DFT results

Compound	Symmetry	Method	Remark	Result
NiSe6Ta2	C2/m	r2SCAN+rVV10	-	convex hull distance ΔE_hull 10 meV per atom; cohesive energy per atom 4.95 eV/atom; D(EF) 0.18 per eV per atom; Sommerfeld constant without mass enhancement 3.78 mJ/(mol K²); density 7.55 g/cm³; formation energy E_f calculated with spin–orbit coupling (SOC) -0.752 eV/atom
amorphous titanium-zirconium-aluminum (56 at.% Ti, 32 at.% Zr and 12 at.% Al)	-	r2SCAN	a learned potential made the glass; some cells are partly ordered	total DOS at the Fermi level 1.1 per eV per atom; band-structure Sommerfeld coefficient γ_band 3.2 ×10⁻⁴ k_B/K per atom